First-principles data

orthorhombic As2 Na6 O12 Rb3 Sb1 in No. 23
functional: SevenNet-0 (machine-learned potential)
unit cell volume: 818.0 Å³
number of atoms in the cell: 48
volume per atom: 17.04 Å³

monoclinic Bi1 Ca2 Cr1 O6 in No. 14
functional: r2SCAN+rVV10
unit cell volume: 240.6 Å³
number of formula units Z: 2